First-principles data

Crystal, Theory, Remark, Result
Zn0.1875Cd0.8125Se/Hg0.125Cd0.5Mg0.375S0.4375Se0.5625 on Zn0.25Cd0.75Se(001), HSE06 with spin–orbit coupling, -, conduction-band offset (Hg₀.₁₂₅Cd₀.₅Mg₀.₃₇₅S₀.₄₃₇₅Se₀.₅₆₂₅ minus Zn₀.₁₈₇₅Cd₀.₈₁₂₅Se) 0.171 eV; valence-band offset (Zn₀.₁₈₇₅Cd₀.₈₁₂₅Se minus Hg₀.₁₂₅Cd₀.₅Mg₀.₃₇₅S₀.₄₃₇₅Se₀.₅₆₂₅) 0.310 eV; theoretical band gap Eg of Zn₀.₁₈₇₅Cd₀.₈₁₂₅Se 1.49 eV; theoretical band gap Eg of Hg₀.₁₂₅Cd₀.₅Mg₀.₃₇₅S₀.₄₃₇₅Se₀.₅₆₂₅ 1.97 eV
In0.9375Ga0.0625As0.4375P0.5625/In0.6875Ga0.3125As on InP(001), HSE06 with spin–orbit coupling, -, conduction-band offset (In₀.₆₈₇₅Ga₀.₃₁₂₅As minus In₀.₉₃₇₅Ga₀.₀₆₂₅As₀.₄₃₇₅P₀.₅₆₂₅) -0.214 eV; valence-band offset (In₀.₉₃₇₅Ga₀.₀₆₂₅As₀.₄₃₇₅P₀.₅₆₂₅ minus In₀.₆₈₇₅Ga₀.₃₁₂₅As) -0.230 eV; theoretical band gap Eg of In₀.₉₃₇₅Ga₀.₀₆₂₅As₀.₄₃₇₅P₀.₅₆₂₅ 0.921 eV; theoretical band gap Eg of In₀.₆₈₇₅Ga₀.₃₁₂₅As 0.477 eV
"InAlAs (In fraction 0.4375)/InAsP (P fraction 0.625) heterojunction, coherently strained to (001)-oriented InP", HSE06 with spin–orbit coupling, -, conduction-band offset (InAs₀.₃₇₅P₀.₆₂₅ minus In₀.₄₃₇₅Al₀.₅₆₂₅As) -0.483 eV; valence-band offset (In₀.₄₃₇₅Al₀.₅₆₂₅As minus InAs₀.₃₇₅P₀.₆₂₅) -0.089 eV; theoretical band gap Eg of In₀.₄₃₇₅Al₀.₅₆₂₅As 1.528 eV; theoretical band gap Eg of InAs₀.₃₇₅P₀.₆₂₅ 0.956 eV
"Al₀.₆₂₅Ga₀.₃₇₅As₀.₁₂₅Sb₀.₈₇₅/In₀.₅Al₀.₅As₀.₇₅Sb₀.₂₅ heterojunction, coherently strained to (001)-oriented InAs", HSE06 with spin–orbit coupling, -, conduction-band offset (In₀.₅Al₀.₅As₀.₇₅Sb₀.₂₅ minus Al₀.₆₂₅Ga₀.₃₇₅As₀.₁₂₅Sb₀.₈₇₅) -0.678 eV; valence-band offset (Al₀.₆₂₅Ga₀.₃₇₅As₀.₁₂₅Sb₀.₈₇₅ minus In₀.₅Al₀.₅As₀.₇₅Sb₀.₂₅) 0.267 eV; theoretical band gap Eg of Al₀.₆₂₅Ga₀.₃₇₅As₀.₁₂₅Sb₀.₈₇₅ 1.345 eV; theoretical band gap Eg of In₀.₅Al₀.₅As₀.₇₅Sb₀.₂₅ 0.935 eV
In0.4375Ga0.5625P0.5Sb0.5/In0.5625Al0.4375As0.8125Sb0.1875 on InAs(001), HSE06 with spin–orbit coupling, -, conduction-band offset (In₀.₅₆₂₅Al₀.₄₃₇₅As₀.₈₁₂₅Sb₀.₁₈₇₅ minus In₀.₄₃₇₅Ga₀.₅₆₂₅P₀.₅Sb₀.₅) -0.087 eV; valence-band offset (In₀.₄₃₇₅Ga₀.₅₆₂₅P₀.₅Sb₀.₅ minus In₀.₅₆₂₅Al₀.₄₃₇₅As₀.₈₁₂₅Sb₀.₁₈₇₅) 0.271 eV; theoretical band gap Eg of In₀.₄₃₇₅Ga₀.₅₆₂₅P₀.₅Sb₀.₅ 0.651 eV; theoretical band gap Eg of In₀.₅₆₂₅Al₀.₄₃₇₅As₀.₈₁₂₅Sb₀.₁₈₇₅ 0.836 eV
"In₀.₆₂₅Al₀.₂₅Ga₀.₁₂₅P/In₀.₁₈₇₅Al₀.₈₁₂₅As₀.₄₃₇₅P₀.₅₆₂₅ heterojunction, coherently strained to (110)-oriented GaAs", HSE06 with spin–orbit coupling, -, conduction-band offset (In₀.₁₈₇₅Al₀.₈₁₂₅As₀.₄₃₇₅P₀.₅₆₂₅ minus In₀.₆₂₅Al₀.₂₅Ga₀.₁₂₅P) -0.190 eV; valence-band offset (In₀.₆₂₅Al₀.₂₅Ga₀.₁₂₅P minus In₀.₁₈₇₅Al₀.₈₁₂₅As₀.₄₃₇₅P₀.₅₆₂₅) 0.148 eV; theoretical band gap Eg of In₀.₆₂₅Al₀.₂₅Ga₀.₁₂₅P 2.092 eV; theoretical band gap Eg of In₀.₁₈₇₅Al₀.₈₁₂₅As₀.₄₃₇₅P₀.₅₆₂₅ 2.051 eV
"InAlSb (In fraction 0.8125)/indium antimonide heterojunction, coherently strained to (001)-oriented In₀.₈₇₅Ga₀.₁₂₅Sb", HSE06 with spin–orbit coupling, -, conduction-band offset (InSb minus In₀.₈₁₂₅Al₀.₁₈₇₅Sb) -0.192 eV; valence-band offset (In₀.₈₁₂₅Al₀.₁₈₇₅Sb minus InSb) -0.101 eV; theoretical band gap Eg of In₀.₈₁₂₅Al₀.₁₈₇₅Sb 0.396 eV; theoretical band gap Eg of InSb 0.103 eV
GaAs0.75P0.25/Al0.1875Ga0.8125As on Al0.5625Ga0.4375As(001), HSE06 with spin–orbit coupling, -, conduction-band offset (Al₀.₁₈₇₅Ga₀.₈₁₂₅As minus GaAs₀.₇₅P₀.₂₅) -0.011 eV; valence-band offset (GaAs₀.₇₅P₀.₂₅ minus Al₀.₁₈₇₅Ga₀.₈₁₂₅As) 0.046 eV; theoretical band gap Eg of GaAs₀.₇₅P₀.₂₅ 1.485 eV; theoretical band gap Eg of Al₀.₁₈₇₅Ga₀.₈₁₂₅As 1.520 eV
"aluminum phosphide/Al₀.₈₁₂₅Ga₀.₁₈₇₅P₀.₉₃₇₅Sb₀.₀₆₂₅ heterojunction, coherently strained to (001)-oriented GaP", HSE06 with spin–orbit coupling, -, conduction-band offset (Al₀.₈₁₂₅Ga₀.₁₈₇₅P₀.₉₃₇₅Sb₀.₀₆₂₅ minus AlP) 0.0854 eV; valence-band offset (AlP minus Al₀.₈₁₂₅Ga₀.₁₈₇₅P₀.₉₃₇₅Sb₀.₀₆₂₅) -0.518 eV; theoretical band gap Eg of AlP 2.20 eV; theoretical band gap Eg of Al₀.₈₁₂₅Ga₀.₁₈₇₅P₀.₉₃₇₅Sb₀.₀₆₂₅ 1.77 eV
"silicon/Si₀.₇₁₈₇₅Ge₀.₁₅₆₂₅Sn₀.₁₂₅ heterojunction, coherently strained to (110)-oriented Si", HSE06 with spin–orbit coupling, -, conduction-band offset (Si₀.₇₁₈₇₅Ge₀.₁₅₆₂₅Sn₀.₁₂₅ minus Si) -0.214 eV; valence-band offset (Si minus Si₀.₇₁₈₇₅Ge₀.₁₅₆₂₅Sn₀.₁₂₅) -0.645 eV; theoretical band gap Eg of Si 1.12 eV; theoretical band gap Eg of Si₀.₇₁₈₇₅Ge₀.₁₅₆₂₅Sn₀.₁₂₅ 0.264 eV
"In₀.₆₈₇₅Al₀.₃₁₂₅As₀.₆₂₅P₀.₃₇₅/InGaP (In fraction 0.75) heterojunction, coherently strained to (001)-oriented InP", HSE06 with spin–orbit coupling, -, conduction-band offset (In₀.₇₅Ga₀.₂₅P minus In₀.₆₈₇₅Al₀.₃₁₂₅As₀.₆₂₅P₀.₃₇₅) -0.084 eV; valence-band offset (In₀.₆₈₇₅Al₀.₃₁₂₅As₀.₆₂₅P₀.₃₇₅ minus In₀.₇₅Ga₀.₂₅P) 0.064 eV; theoretical band gap Eg of In₀.₆₈₇₅Al₀.₃₁₂₅As₀.₆₂₅P₀.₃₇₅ 1.358 eV; theoretical band gap Eg of In₀.₇₅Ga₀.₂₅P 1.337 eV
"Ba₀.₅Sr₀.₅Sn₀.₅Ti₀.₅O₃/Ba₀.₅Sr₀.₅Hf₀.₇₅Ti₀.₂₅O₃ heterojunction, coherently strained to (001)-oriented Ba₀.₅Sr₀.₅Sn₀.₅Ti₀.₅O₃", a dielectric-dependent hybrid with spin–orbit coupling, this method failed a lab check: barrier for electrons, conduction-band offset (Ba₀.₅Sr₀.₅Hf₀.₇₅Ti₀.₂₅O₃ minus Ba₀.₅Sr₀.₅Sn₀.₅Ti₀.₅O₃) -0.523 eV
"aluminum phosphide/AlGaP (Al fraction 0.25) heterojunction, coherently strained to (110)-oriented Al₀.₂₅Ga₀.₇₅P", HSE06 with spin–orbit coupling, -, conduction-band offset (Al₀.₂₅Ga₀.₇₅P minus AlP) 0.466 eV; valence-band offset (AlP minus Al₀.₂₅Ga₀.₇₅P) -0.438 eV; theoretical band gap Eg of AlP 2.208 eV; theoretical band gap Eg of Al₀.₂₅Ga₀.₇₅P 2.236 eV
"InAlSb (In fraction 0.25)/InAlSb (In fraction 0.5625) heterojunction, coherently strained to (001)-oriented In₀.₅₆₂₅Al₀.₄₃₇₅Sb", HSE06 with spin–orbit coupling, -, conduction-band offset (In₀.₅₆₂₅Al₀.₄₃₇₅Sb minus In₀.₂₅Al₀.₇₅Sb) -0.294 eV; valence-band offset (In₀.₂₅Al₀.₇₅Sb minus In₀.₅₆₂₅Al₀.₄₃₇₅Sb) -0.066 eV; theoretical band gap Eg of In₀.₂₅Al₀.₇₅Sb 1.243 eV; theoretical band gap Eg of In₀.₅₆₂₅Al₀.₄₃₇₅Sb 0.883 eV